First-principles data

DFT (r2SCAN) predicts that intermetallic Mg3Pd5Cu (I4mm, No. 107) (spin-orbit: if heavy) has a r2SCAN resistivity of a square wire of width 8 nm at 300 K, including any spin-orbit correction of 20.5 micro-ohm cm.